DFT results

According to MACE-MPA-0 (machine-learned potential), Sr2ZrNbO6 (space group P4/mmm, no. 123) has a unit cell volume of 141.9 Å³ and a number of atoms in the cell of 10.
At the DFT (r2SCAN) level, La3Si2O (space group C2/c, no. 15) shows a unit cell volume of 607.2 Å³ and a number of atoms in the cell of 24.